1. Os1 Sc6 Zn5 (Cmmm, #65): r2SCAN calculated band gap with SOC 0.00 eV